Simulation summary

DFT (r2SCAN) gives B6Mg3Ni20 (Fm-3m) a net moment per formula unit of 0.00 μB.
DFT (r2SCAN) gives Co2CsLaO6 (Fm-3m) a net moment per formula unit of 6.4 μB.